Simulation summary

Calculations on ZrCoIn5 [P4/mmm] with DFT-r2SCAN yield a ΔHf of -0.17 eV/atom.

With r2SCAN+U, we obtain for C-type vanadium(III) metaphosphate a ΔHf of -2.47 eV/atom.